First-principles data

[DFT-r2SCAN] cubic ZrN: electron-phonon interaction constant lambda = 0.850, electron mean free path λ (300 K) = 4.753 nm; vs experiment: electron–phonon coupling constant 0.67